Computed values

BaSr5Mg4 (P4/mmm) / r²SCAN / hull distance: 40 meV atom⁻¹ / cohesive energy: 1.82 eV per atom / DOS(E$_F$): 0.82 per eV per atom / γ$_{band}$: 19.3 mJ/(mol K²) / density ρ: 2.66 g/cm^3